Calculated properties

LDA (VWN) gives LiScSTe [P3m1, No. 156] a hole effective mass (harmonic mean over directions) of 0.297 m0.

r2SCAN+rVV10 gives Y3NbO [Pm-3m, No. 221] a net magnetization of 0.20 Bohr magnetons per atom.

r2SCAN shifted to the HSE06 gap gives RaTi(AsO4)2 [C2/m, No. 12] a photon energy hν at the 1 per micron onset of direct absorption of 4.82 eV, a computed blueshift of the absorption onset from the bandgap of 0.41 eV, a photon energy hν at the 10 per micron onset of direct absorption of 5.13 eV, an optical absorption coefficient for vertical transitions at a wavelength of 589 nm of 0.00 per μm and an ideal solar cell efficiency for a 0.5 μm thick absorber with direct absorption only of 0.0 %.

r2SCAN+U predicts that CaLaFeVO6 [Pc, No. 7] has a m_h* along b of 2.6 m0 and a hole effective mass along a of 5.7 m0.

r2SCAN predicts that TaNbMn [I4mm] has a mean imaginary dielectric constant ε₂ due to interband transitions at wavelengths of 800 to 2500 nm of 33.

r2SCAN gives Li6GeBr8 [Fm-3m, No. 225] a one-dimensional r.m.s. amplitude of vibration of lithium atoms at 0 K of 0.118 Å, a one-dimensional r.m.s. amplitude of vibration of germanium atoms at 0 K of 0.051 Å and a one-dimensional r.m.s. amplitude of vibration of bromine atoms at 0 K of 0.052 Å.

r2SCAN gives MnFe2AuN [P4/mmm, No. 123] a Fermi-level DOS including spin-orbit effects of 0.39 per eV per atom.

r2SCAN gives CrAu6Al2 [Fmmm, No. 69] a logarithmic volume derivative of the magnetic moment of 0.47 and a modulus of hydrostatic compression of 140 GPa.

r2SCAN+U+rVV10 gives InCrF4 [C2/m, No. 12] an electric field gradient V_zz at In of -5.21 ×10²¹ V/m², an asymmetry parameter of the electric field gradient at In of 0.90, a magnitude of the In quadrupole coupling constant of 97.2 MHz, a frequency of the uppermost In NQR line of 15.1 MHz, an electric field gradient V_zz at Cr of -4.16 ×10²¹ V/m² and an asymmetry parameter of the electric field gradient at Cr of 0.61.

r2SCAN+rVV10 predicts that Sc2Te3 [C2/c, No. 15] (spin polarization neglected) has a computed VBM–CBM gap of 0.17 eV.

r2SCAN gives interstitial Cl in Hf3Sn [I4/mmm] a binding energy of a single interstitial Cl atom of -0.51 eV, a change in cell volume induced by one extra chlorine atom of 21.0 Å^3 and a net cell magnetic moment change ΔM for one added Cl atom of 0.00 μB.

r2SCAN+U predicts that BiMn2PaO8 [I-4m2, No. 119] has a maximum spin moment within an atomic sphere of 2.48 μB.

r2SCAN gives Pd7InBi2Sb2 [C2/m] an average Bader charge of Pd of -0.36 e, an average Bader charge of In of 0.81 e, an average Bader charge of Bi of 0.42 e and an average Bader charge of Sb of 0.44 e.

r2SCAN+rVV10 gives Ag4P3 [C2/m, No. 12] a theoretical density of 6.88 g/cm^3, a formation energy with respect to competing phases of 46 meV atom⁻¹, a cohesive energy E_c of 3.31 eV atom⁻¹ and a density of states at the Fermi level of 0.15 per eV per atom.

r2SCAN gives TiIrGa2 [Cmcm] a magnitude of the Ga quadrupole coupling constant of 14.8 MHz and a frequency of the uppermost Ga NQR line of 7.48 MHz.

r2SCAN+rVV10 gives Sb2CNS3F11 [P-1, No. 2] a number of electrons in occupied 2p states per N atom of 3.2, a barycentre of the filled part of the N 2p band referenced to the valence band edge E_v of -4.88 eV, a number of electrons in occupied 3p states per S atom of 3.5, a barycentre of the filled part of the S 3p band referenced to the valence band edge E_v of -4.40 eV, a number of electrons in occupied 2p states per F atom of 5.6 and a barycentre of the filled part of the F 2p band referenced to the valence band edge E_v of -4.95 eV.

r2SCAN gives double perovskite LiLa2NbO6 an electric field gradient V_zz at Li of -0.042 ×10²¹ V/m², an asymmetry parameter of the electric field gradient at Li of 0.39, a magnitude of the Li quadrupole coupling constant of 0.041 MHz, a frequency of the uppermost Li NQR line of 0.021 MHz, an electric field gradient V_zz at La of -11.4 ×10²¹ V/m² and an asymmetry parameter of the electric field gradient at La of 0.28.

r2SCAN gives the (01-12) facet of LiBO2 [R-3c, No. 167] a VBM depth below vacuum of 5.91 eV.

r2SCAN gives Ca3Ag4Al7 [C2/m] an ε_1 at 633 nm of -11 and an imaginary permittivity ε″ at 633 nm of 23.

r2SCAN+U and PBEsol+U predicts that hexagonal TmFeO3 [P63cm, No. 185] has a highest longitudinal piezoelectric constant e of 0.09 C m⁻², a maximum longitudinal piezoelectric strain coefficient of 0.5 pC/N, a largest shear piezoelectric modulus d of 0.7 pC/N, a hydrostatic d coefficient magnitude of 0.0 pC/N, a longitudinal g_max of 3.0 mV m/N and a maximum k_t² of 0.0 %.

DD-RSH-CAM predicts that the point defect N_{O} (site 1 of 4) in MgZn3O4 [Pmc21, No. 26] (12.5% N doping) has a total spin moment per cell of 1 μB and a max. atomic spin moment m_s of 0.805 μB.

r2SCAN predicts that CaLaPd4Al2 [P-6m2] has a V/N of 20.2 Å³ per atom.

r2SCAN gives B-type Lu2O3 a one-dimensional r.m.s. amplitude of vibration of lutetium atoms at 298 K of 0.066 Å and a one-dimensional r.m.s. amplitude of vibration of oxygen atoms at 298 K of 0.078 Å.

r2SCAN gives HfNiPdPt [Pmmm] an electric field gradient V_zz at Ni of -2.99 ×10²¹ V/m² and an asymmetry parameter of the electric field gradient at Ni of 0.00.